Calculated properties

Task: estimate the r2SCAN result for barium tin boride (BaSnB12) (Fm-3m).
Answer: nearest neighbours (B–B) 1.73 Å, nearest neighbours (Ba–B) 3.11 Å and nearest neighbours (Sn–B) 3.11 Å

Task: estimate the r²SCAN+U result for lanthanum bismuth iron oxide (LaBi3Fe4O12) (Pm).
Answer: nearest neighbours (Fe–O) 2.01 Å, nearest neighbours (Bi–O) 2.28 Å and nearest neighbours (La–O) 2.40 Å

Task: estimate the r2SCAN result for palladium tin antimonide (Pd3SnSb2) (P21/m).
Answer: nearest neighbours (Pd–Sb) 2.68 Å and nearest neighbours (Pd–Sn) 2.72 Å

Q: What does r²SCAN+U give for sodium calcium manganese oxide (NaCaMnO4) (Cmcm)?
A: The nearest neighbours (Mn–O) is 1.66 Å, the nearest neighbours (Na–O) is 2.31 Å and the nearest neighbours (Ca–O) is 2.32 Å.

Task: estimate the r2SCAN result for Hf6MnCo5 intermetallic (Cmmm).
Answer: nearest neighbours (Hf–Co) 2.72 Å and nearest neighbours (Hf–Mn) 2.72 Å

Q: What does r²SCAN+rVV10 give for Mg(ClO4)2·2H2O (C2/m)?
A: The nearest neighbours (H–O) is 0.97 Å, the nearest neighbours (Cl–O) is 1.43 Å and the nearest neighbours (Mg–O) is 2.01 Å.

Task: estimate the r²SCAN+rVV10 result for barium lead chloride (Ba3Pb2Cl10) (R-3m).
Answer: nearest neighbours (Pb–Cl) 2.93 Å and nearest neighbours (Ba–Cl) 3.12 Å

Task: estimate the r2SCAN result for ordered Ta0.5Nb0.5Zn (P4/mmm).
Answer: nearest neighbours (Nb–Zn) 2.81 Å and nearest neighbours (Ta–Zn) 2.81 Å

Task: estimate the r2SCAN result for CaPd6In6 intermetallic (Immm).
Answer: nearest neighbours (Pd–In) 2.76 Å and nearest neighbours (Ca–In) 3.06 Å

Q: What does r²SCAN+rVV10 give for dysprosium antimonide (Fm-3m)?
A: The nearest neighbours (Dy–Sb) is 3.08 Å.

Task: estimate the r²SCAN+rVV10 result for francium calcium chloride (Fr4Ca3Cl10) (I4/mmm).
Answer: nearest neighbours (Ca–Cl) 2.69 Å and nearest neighbours (Fr–Cl) 3.49 Å

Q: What does r²SCAN+rVV10 give for silver gallium telluride (Ag4GaTe5) (I4/m)?
A: The nearest neighbours (Ga–Te) is 2.81 Å and the nearest neighbours (Ag–Te) is 2.85 Å.

Q: What does r2SCAN give for La2Au6Ga intermetallic (P-3m1)?
A: The nearest neighbours (Au–Ga) is 2.64 Å and the nearest neighbours (La–Au) is 3.19 Å.

Task: estimate the r2SCAN result for CaPt3As (P4/nmm).
Answer: nearest neighbours (Pt–As) 2.32 Å and nearest neighbours (Ca–Pt) 3.00 Å

Q: What does r²SCAN+rVV10 give for rubidium actinium scandium telluride (Rb3AcSc2Te6) (C2/m)?
A: The nearest neighbours (Sc–Te) is 2.99 Å, the nearest neighbours (Ac–Te) is 3.28 Å and the nearest neighbours (Rb–Te) is 3.49 Å.

Q: What does r2SCAN give for Mn4Co8Ge3Si (R-3m)?
A: The nearest neighbours (Mn–Co) is 2.39 Å, the nearest neighbours (Co–Si) is 2.40 Å and the nearest neighbours (Co–Ge) is 2.45 Å.

Q: What does r²SCAN+rVV10 give for C4H4O2 (P-1)?
A: The nearest neighbours (H–O) is 1.02 Å, the nearest neighbours (C–H) is 1.09 Å, the nearest neighbours (C–C) is 1.21 Å and the nearest neighbours (C–O) is 1.24 Å.

Q: What does r²SCAN+rVV10 give for NbBeBi intermetallic (Cmcm)?
A: The nearest neighbours (Be–Be) is 2.11 Å, the nearest neighbours (Nb–Be) is 2.50 Å and the nearest neighbours (Be–Bi) is 2.55 Å.

Task: estimate the r2SCAN result for zirconium vanadium arsenide (ZrVAs) (I4/mmm).
Answer: nearest neighbours (V–As) 2.61 Å and nearest neighbours (Zr–As) 2.75 Å

Task: estimate the r²SCAN+U result for barium lanthanum manganese oxide (BaLa4Mn5O15) (C2/m).
Answer: nearest neighbours (Mn–O) 1.93 Å, nearest neighbours (La–O) 2.61 Å and nearest neighbours (Ba–O) 2.77 Å

Task: estimate the r²SCAN+rVV10 result for lithium calcium plutonium chloride (Li2CaPuCl8) (P-1).
Answer: nearest neighbours (Li–Cl) 2.32 Å, nearest neighbours (Pu–Cl) 2.56 Å and nearest neighbours (Ca–Cl) 2.67 Å

Task: estimate the r2SCAN result for Pd8CuTe2 (Immm).
Answer: nearest neighbours (Pd–Te) 2.68 Å and nearest neighbours (Pd–Cu) 2.69 Å

Q: What does r²SCAN+rVV10 give for C9H10HoN3O9 (P-1)?
A: The nearest neighbours (O–H) is 0.97 Å, the nearest neighbours (N–H) is 1.03 Å, the nearest neighbours (C–H) is 1.08 Å, the nearest neighbours (C–O) is 1.24 Å, the nearest neighbours (N–N) is 1.30 Å and the nearest neighbours (C–N) is 1.35 Å.

Task: estimate the r2SCAN result for barium calcium gallium germanide (BaCaGaGe) (Amm2).
Answer: nearest neighbours (Ga–Ge) 2.61 Å, nearest neighbours (Ca–Ge) 3.16 Å and nearest neighbours (Ba–Ge) 3.37 Å